{"formula": "MgNbPd6", "sg": "P4/mmm", "xc": "r²SCAN", "mean interband contribution to Im ε between 800 and 2500 nm": 29.9, "average C_abs/V of a small sphere in water (λ = 700–1350 nm) [μm² per μm³]": 2.6, "average C_abs/V of a small sphere in water (λ = 400–700 nm) [μm² per μm³]": 9.4}
{"formula": "La3IrSn", "sg": "Pnma", "xc": "r²SCAN", "mean interband contribution to Im ε between 800 and 2500 nm": 29.9, "average C_abs/V of a small sphere in water (λ = 700–1350 nm) [μm² per μm³]": 4.9, "average C_abs/V of a small sphere in water (λ = 400–700 nm) [μm² per μm³]": 16.1}
{"formula": "Zr3N", "sg": "R-3c", "xc": "r²SCAN", "mean interband contribution to Im ε between 800 and 2500 nm": 30.1, "average C_abs/V of a small sphere in water (λ = 700–1350 nm) [μm² per μm³]": 5.0, "average C_abs/V of a small sphere in water (λ = 400–700 nm) [μm² per μm³]": 15.8}